Simulation summary

According to r²SCAN, Y2CS (R3m) has a unit cell volume (hexagonal axes) of 230.0 Å³ and a number of formula units Z of 3.

At the EAM (force field) level, NiAu4 (I4/m) shows a volume of the conventional unit cell of 158.9 Å³ and a number of atoms in the cell of 10.

At the PBEsol level, CsKNaAs (P-3m1) shows a cell volume V of 283.4 Å³ and a number of formula units Z of 2.

According to r2SCAN+rVV10, BaB4 (I4/mmm) has a unit cell volume (30 atoms) of 409.8 Å³.

At the r2SCAN+D4 level, o-Fe7C3 (Pnma) shows a volume of the unit cell of 362.0 Å³, a number of atoms in the cell of 40 and a volume per atom of 9.050 Å³.

At the r2SCAN+rVV10 level, CsCuS3 (C2/c) shows a unit cell volume (20 atoms) of 491.2 Å³.

At the PET-OMat-S (machine-learned potential) level, Zr6Sn2O (Fm-3m) shows a volume of the conventional unit cell (Z = 4) of 728.2 Å³.

At the PBEsol level, SrV2PdO8 (P-3) shows a unit cell volume (Z = 1) of 159.5 Å³ and a volume per atom of 13.30 Å³.

At the GFN1-xTB (tight binding) level, Ag (silver) (Im-3m) shows a volume of the unit cell of 38.14 Å³ and a number of atoms in the cell of 2.

According to r2SCAN+D3(BJ)-ATM, V2MoWO10 (P-4) (remark: not the ground state) has a cell volume V (14 atoms) of 183.1 Å³.

According to PBEsol, SrPb2Al3Ge3H3 (R3) has a unit-cell volume (hexagonal axes, Z = 3) of 672.9 Å³ and a volume per atom of 18.69 Å³.

At the r2SCAN+rVV10 level, Bi4In2S9 (P-3c1) shows a unit cell volume (30 atoms) of 764.4 Å³ and a volume per atom of 25.48 Å³.